Simulation summary

We ran r2SCAN+rVV10 on BaIr2P2 (I4/mmm) and found that its ρ is 9.83 g/cc, its atomisation energy per atom is 5.87 eV atom⁻¹ and its total density of states (TDOS) at EF is 0.48 per eV per atom.
We ran r²SCAN on Tl5Zn2F13 (Cmmm) and found that its ρ is 7.92 g/cc, its formation energy ΔEcp relative to the most competing phases is 19 meV atom⁻¹ and its atomisation energy per atom is 3.41 eV atom⁻¹.
Experimentally, LaSF (P4/nmm) has a density of 5.54 g/cm³ (tetragonal PbFCl type, 298 K, directly measured, not X-ray). When lanthanum fluorosulfide (P4/nmm) is calculated with r²SCAN, the ρ is 5.51 g/cc, the formation energy ΔEcp relative to the most competing phases is -43 meV atom⁻¹ and the atomisation energy per atom is 6.05 eV atom⁻¹.
When Ta10V2O7 (Cmmm) is calculated with PBE, the ρ is 13.19 g/cc, the formation energy ΔEcp relative to the most competing phases is 41 meV atom⁻¹, the atomisation energy per atom is 7.44 eV atom⁻¹ and the total density of states (TDOS) at EF is 0.45 per eV per atom.
When Li2PtI6 (P-31m) is calculated with r2SCAN+rVV10, the ρ is 5.83 g/cc, the formation energy ΔEcp relative to the most competing phases is 144 meV atom⁻¹ and the atomisation energy per atom is 2.59 eV atom⁻¹.
We ran r²SCAN on RhBeAl (Pnma) and found that its ρ is 6.47 g/cc, its formation energy ΔEcp relative to the most competing phases is 257 meV atom⁻¹, its atomisation energy per atom is 4.89 eV atom⁻¹ and its total density of states (TDOS) at EF is 0.34 per eV per atom.
Measurements on NaOH (Cmcm) find a density of 2.03 g/cm³ and a cohesive energy of 999.75 kJ/mol (enthalpy of atomisation at 298.15 K). We ran PBE on sodium hydroxide (C2/c) and found that its ρ is 1.94 g/cc and its atomisation energy per atom is 3.46 eV atom⁻¹.
We ran r²SCAN on ZrOsSb (F-43m) and found that its ρ is 10.48 g/cc, its formation energy ΔEcp relative to the most competing phases is 72 meV atom⁻¹, its atomisation energy per atom is 5.92 eV atom⁻¹ and its total density of states (TDOS) at EF is 1.28 per eV per atom.
When Sr4MnO5 (R3m) is calculated with r2SCAN+U, the ρ is 4.97 g/cc and the formation energy ΔEcp relative to the most competing phases is 73 meV atom⁻¹.
When Zr4NiPt (I422) is calculated with r²SCAN, the ρ is 8.85 g/cc, the formation energy ΔEcp relative to the most competing phases is -4 meV atom⁻¹, the atomisation energy per atom is 6.08 eV atom⁻¹ and the total density of states (TDOS) at EF is 1.01 per eV per atom.
When Na2UF6 (α, disordered fluorite type, Fm-3m) is measured, the density is 5.08 g/cm³ (X-ray density, X-ray diffraction). When Na2UF6 (P2_1/c) is calculated with r2SCAN+U, the ρ is 4.64 g/cc.
In the lab, LiYO2 (phase not stated) shows a density of 4.12 g/cm³. When tetragonal LiYO2 is calculated with r²SCAN, the ρ is 4.16 g/cc, the formation energy ΔEcp relative to the most competing phases is 30 meV atom⁻¹ and the atomisation energy per atom is 5.98 eV atom⁻¹.
We ran r2SCAN+rVV10 on Ce2N2Te (P-3m1) and found that its ρ is 7.19 g/cc, its formation energy ΔEcp relative to the most competing phases is 76 meV atom⁻¹ and its atomisation energy per atom is 5.91 eV atom⁻¹.
In experiments on Na2Al2O(BO3)2 (P-31c), the density is 2.532 g/cm³ (trigonal, powder, calculated from X-ray cell, X-ray Rietveld refinement). When Na2Al2O(BO3)2 (P-31c) is calculated with r²SCAN, the ρ is 2.53 g/cc, the formation energy ΔEcp relative to the most competing phases is 11 meV atom⁻¹ and the atomisation energy per atom is 5.97 eV atom⁻¹.
We ran r²SCAN on YPtP (P6_3/mmc) and found that its ρ is 9.19 g/cc, its atomisation energy per atom is 5.91 eV atom⁻¹ and its total density of states (TDOS) at EF is 0.308 per eV per atom.
We ran r²SCAN on NaLuTiO4 (Pnma) and found that its ρ is 5.37 g/cc, its formation energy ΔEcp relative to the most competing phases is 12 meV atom⁻¹ and its atomisation energy per atom is 6.31 eV atom⁻¹.